Calculated properties

a fit to the RPA's screening (on r2SCAN's bands) run on monoclinic NNbO₃Ti (P2₁) finished: range-separation parameter μ = 1.49 Å⁻¹